Simulation summary

When ordered Sr0.5Ca0.5Te in R-3m, #166 is calculated with HSE, the calculated smallest valence-to-conduction band separation at the same k-point is 3.36 eV, the calculated band gap with SOC is 2.04 eV and the calculated minimum direct band gap with spin-orbit coupling is 3.12 eV.
When F4O2Zn2 in C2/m, #12 is calculated with HSE, the calculated smallest valence-to-conduction band separation at the same k-point is 4.86 eV.
We ran r2SCAN+rVV10 on SrBi3O4I3 in I4mm and found that its calculated smallest valence-to-conduction band separation at the same k-point is 0.45 eV and its calculated band gap with SOC is 0.05 eV.
When HgAlF5 in Immm is calculated with HSE, the calculated smallest valence-to-conduction band separation at the same k-point is 5.10 eV, the calculated band gap with SOC is 4.77 eV and the calculated minimum direct band gap with spin-orbit coupling is 4.94 eV.